Computed values

When Pt2Si3 [Pnma, #62] is calculated with r2SCAN meta-GGA, the calculated band-gap energy is 0.0 eV.
When NiPS3 (nickel phosphorus trisulfide) [R-3, #148] is calculated with r2SCAN+rVV10, the Vzz at the Ni nucleus is 0.37 ×10²¹ V/m², the Ni-site field-gradient asymmetry parameter is 0.51, the magnitude of the Ni quadrupole coupling constant is 1.44 MHz, the highest NQR transition frequency for Ni is 0.751 MHz, the Vzz at the P nucleus is -1.38 ×10²¹ V/m² and the P-site field-gradient asymmetry parameter is 0.01.
We ran r2SCAN meta-GGA on Pd4La3 [Cmcm, #63] and found that its plasma energy ħω_p is 2.79 eV, its RMS Fermi velocity is 3.32 ×10⁵ m/s, its figure of merit ρ0λ is 22.7 ×10⁻¹⁶ Ω m², its minimum plasma energy ħω_p is 2.46 eV, its maximum plasma energy ħω_p is 3.00 eV and its resistivity–mean free path product along the best axis is 20.0 ×10⁻¹⁶ Ω m².
We ran r2SCAN+rVV10 on PdBi2F8 [C2/m, #12] and found that its shear modulus G is 34.0 GPa, its tensile modulus is 88.7 GPa, its Poisson's ratio σ is 0.30, its crystal density is 7.91 g/cm³, its K is 56.2 GPa and its elastic anisotropy index Aᵁ is 2.7.
When MoFeBiSbO7 [Cc, #9] is calculated with r2SCAN+rVV10, the volume per atom is 13 Å³ per atom.
We ran PBEsol+D3 on GeSSe [Ima2, #46] and found that its direction-averaged hole mass mh (harmonic mean) is 1.293 m_e.
When Zr3MgN [Cmcm, #63] is calculated with r2SCAN meta-GGA, the small-sphere absorption in water over the 400–700 nm range is 17 μm²/μm³ and the small-sphere absorption in water over the 700–1350 nm range is 5.0 μm²/μm³.
When Sn4Zn3CaSr2 [P-4m2, #115] is calculated with r2SCAN meta-GGA, the bare intraband plasma frequency ħω_p is 3.57 eV, the smallest eigenvalue of the unscreened plasma frequency tensor is 0.78 eV, the lowest-energy plasmon is 11.83 eV, the LSPR quality factor −ε′/ε″ (λ = 633 nm) is 0.01, the percentage of solar radiation absorbed by an opaque slab is 44 % and the fraction of daylight transmitted by a 10-nm-thick film is 23 %.